Calculated properties

Within r2SCAN+rVV10, triclinic C₉H₅N [P1̄] is found to have a unit cell volume (30 atoms) of 321.9 Å³.